Computed values

Rb12Ba6O (R-3)
functional: r²SCAN
unit cell volume (hexagonal axes, Z = 3): 4590 Å³